PET-OMat-S (machine-learned potential) predicts that HfTiGe2Si2 (space group F222) has a conventional cell volume of 388.4 Å³ and a number of formula units Z of 4. DFT (PBE) gives Dy4Co13C4 (dysprosium cobalt carbide) (space group Cmmm) a unit cell volume of 535.9 Å³ and a number of atoms in the cell of 42. DFT (PBEsol) predicts that In2Al6AsPSb6 (space group Cm) has a cell volume V of 912.2 Å³ and a number of formula units Z of 2. DFT (PBEsol) predicts that Sc4InAl2N7 (scandium indium aluminum nitride) (space group R-3m) has a conventional cell volume (hexagonal axes) of 444.7 Å³ and a number of atoms in the cell of 42. r2SCAN meta-GGA gives Ca2LuNi7P3 (calcium lutetium nickel phosphide) (space group I-4m2) a unit-cell volume of 376.3 Å³ and a number of formula units Z of 2. MACE-MPA-0 (machine-learned potential) predicts that the Mo-W compound MoW3 (space group Ama2) has a cell volume (16 atoms) of 258.2 Å³. HSE06 hybrid DFT gives Li2ThN2 (lithium thorium nitride) (space group P-3m1) a cell volume V (5 atoms) of 64.20 Å³. DFT-LDA gives Ca4Sc6O13 (calcium scandium oxide) (space group I-43m) a volume of the unit cell of 792.2 Å³, a number of formula units Z of 2 and a volume per atom of 17.22 Å³.